Calculated properties

Crystal  Space group  Theory  Remark  Result
Hf6CN5  C2/m  r2SCAN  -  ΔE_f -1.8 eV atom⁻¹
Cu3Au(111) in contact with CaWO4(001)  -  r²SCAN+rVV10  this method failed a lab check: a work of adhesion's change between two substrates  work of separation 0.480 J m⁻²; min(W_sep, 2γ_metal) 0.476 J m⁻²; wetting angle 135 deg